Simulation summary

r²SCAN+U+rVV10 predicts that Cs2CdMnCl6 (Fm-3m) has a highest spin moment in any atom-centred sphere of 4.48 μB.

r²SCAN gives Mn<sub>6</sub>ScSi<sub>6</sub> (No. 191) a highest spin moment in any atom-centred sphere of 2.20 μB and an energy of the lowest competing magnetic order relative to the lowest altermagnetic order of -197 meV per magnetic atom.

r²SCAN predicts that NiPd<sub>2</sub>Ti<sub>3</sub> (No. 65) has a highest spin moment in any atom-centred sphere of 0.55 μB.

r²SCAN+rVV10 gives Sb<sub>2</sub>ScSr<sub>2</sub> (No. 72) a highest spin moment in any atom-centred sphere of 0.55 μB.

r²SCAN gives CrScSi (No. 62) a highest spin moment in any atom-centred sphere of 3.09 μB and an energy of the lowest competing magnetic order relative to the lowest altermagnetic order of -340 meV per magnetic atom.

r²SCAN+U gives BaCs<sub>3</sub>F<sub>9</sub>Mn<sub>2</sub> (No. 164) a highest spin moment in any atom-centred sphere of 4.25 μB.

r²SCAN gives GaTi<sub>3</sub>Zn<sub>2</sub> (No. 123) a highest spin moment in any atom-centred sphere of 0.73 μB.

r²SCAN predicts that Cm<sub>2</sub>O<sub>3</sub> (No. 164) has a highest spin moment in any atom-centred sphere of 6.31 μB.

r²SCAN+rVV10 gives CrInTe<sub>3</sub> (No. 11) a highest spin moment in any atom-centred sphere of 3.20 μB.

r²SCAN+rVV10 gives Mn<sub>3</sub>PS<sub>8</sub> (No. 166) a highest spin moment in any atom-centred sphere of 2.79 μB.

r²SCAN gives Al<sub>2</sub>GeTi<sub>6</sub> (No. 189) a highest spin moment in any atom-centred sphere of 0.69 μB.

r²SCAN gives Mn5Pd6Zn (Immm) a highest spin moment in any atom-centred sphere of 4.13 μB.

r²SCAN gives Ti<sub>4</sub>VZn (No. 12) a highest spin moment in any atom-centred sphere of 2.14 μB.

r²SCAN+U gives CoGaTeO6 (C2/c) a highest spin moment in any atom-centred sphere of 3.07 μB, an average spin splitting in the highest 1 eV of occupied states of 0.035 eV, an average spin splitting in the lowest 1 eV of unoccupied states of 0.041 eV and an energy of the lowest competing magnetic order relative to the lowest altermagnetic order of 9.3 meV per magnetic atom.

r²SCAN predicts that GeMn<sub>2</sub>Ta (No. 139) has a highest spin moment in any atom-centred sphere of 3.43 μB.

r²SCAN gives CuSnU (No. 194) a highest spin moment in any atom-centred sphere of 2.70 μB and an energy of the lowest competing magnetic order relative to the lowest altermagnetic order of -64 meV per magnetic atom.